- Pb15TiO17 [Pmm2], at 300 K: r2SCAN+rVV10 ω at 50% κ_ph accumulation 36 cm^-1, ω at 90% κ_ph accumulation 169 cm^-1
- perovskite YTiO3, T/K = 600: r2SCAN+U ω at 50% κ_ph accumulation 77 cm^-1, ω at 90% κ_ph accumulation 330 cm^-1
- CsTmSiS4 [P212121], at 600 K: r2SCAN+rVV10 ω at 50% κ_ph accumulation 42 cm^-1, ω at 90% κ_ph accumulation 151 cm^-1
- triclinic La4Cu6MnS10 [P-1, no. 2], T/K = 300: r²SCAN ω at 50% κ_ph accumulation 34 cm^-1, ω at 90% κ_ph accumulation 101 cm^-1
- cubic MgS2 [Pa-3, no. 205], T/K = 600: r²SCAN ω at 50% κ_ph accumulation 96 cm^-1, ω at 90% κ_ph accumulation 211 cm^-1
- AuS [C2/m], at 300 K: r2SCAN+rVV10 ω at 50% κ_ph accumulation 51 cm^-1, ω at 90% κ_ph accumulation 119 cm^-1